Computed values

hexagonal CuF3 in P6322 by DFT-r2SCAN → cell volume 84.89 Å³, number of formula units Z 2
monoclinic Pd5Al in C2/m by PET-MAD-S 1.6 (machine-learned potential) → cell volume 175.7 Å³, number of formula units Z 2
Cu5Se3 in P42/mnm by r2SCAN+rVV10 → cell volume (Z = 4) 529.0 Å³
CsK4LiBi2 in P3m1 by DFT-r2SCAN → cell volume (8 atoms) 353.8 Å³
monoclinic CdS2O7 in P21/c by DFT-r2SCAN → cell volume (Z = 4) 609.2 Å³
trigonal HfNb2TaN4 in P3m1 by DFT-r2SCAN → cell volume (8 atoms) 86.80 Å³
tetragonal RhAu8 in I4/mmm by PET-OMat-S (machine-learned potential) → cell volume (Z = 2) 314.7 Å³
La2Pt4ZnAg3 in C222 by DFT-PBEsol → cell volume 396.6 Å³, number of atoms in the cell 20, volume per atom 19.83 Å³
orthorhombic HfZr5Pt3 in Fmmm by DFT-r2SCAN → cell volume 1454 Å³, number of formula units Z 8
monoclinic Li2BiSbS4 in C2 by DFT-HSE06 → cell volume (Z = 2) 340.0 Å³, volume per atom 21.25 Å³
rhombohedral Hf8C5 in R-3m by DFT-PBE → cell volume (hexagonal axes, 39 atoms) 597.5 Å³, volume per atom 15.32 Å³
monoclinic CuCrO4 in P21/c by r2SCAN+rVV10 → cell volume (24 atoms) 283.4 Å³
monoclinic Ca4YO(BO3)3 in Cm by DFT-r2SCAN → cell volume (36 atoms) 445.3 Å³, volume per atom 12.37 Å³
orthorhombic BaAg2ZnSi in Imm2 by DFT-r2SCAN → cell volume 226.3 Å³, number of formula units Z 2, volume per atom 22.63 Å³
Mn7Fe in Im-3m by DFT-r2SCAN → cell volume (16 atoms) 219.2 Å³
monoclinic Hg4STe3 in Cm by PET-OMat-S (machine-learned potential) → cell volume 548.1 Å³, number of formula units Z 2